Calculated properties

Ti8FeNi3 in #123, Fe-57 Mossbauer data by r²SCAN → δ(Fe) relative to α-Fe -0.25 mm/s, Mössbauer quadrupole splitting of iron -0.08 mm/s, Fe-site Vzz -0.51 ×10²¹ V/m², quadrupole asymmetry parameter for iron 0.00
C12H18F12FeN6Sb2 in R-3, 57Fe Mössbauer spectrum by r²SCAN+rVV10 → δ(Fe) relative to α-Fe 0.31 mm/s, Mössbauer quadrupole splitting of iron 0.03 mm/s, Fe-site Vzz 0.173 ×10²¹ V/m², quadrupole asymmetry parameter for iron 0.00
FeCoAl12 in #38, Fe-57 Mossbauer data by r²SCAN → δ(Fe) relative to α-Fe 0.16 mm/s, Mössbauer quadrupole splitting of iron 0.40 mm/s, Fe-site Vzz 2.31 ×10²¹ V/m², quadrupole asymmetry parameter for iron 0.43